Calculated properties

Crystal  Space group  Functional  Electronic specific heat coefficient [mJ/(mol K²)]
cubic VRe2  #227  PBEsol+DMFT  14.949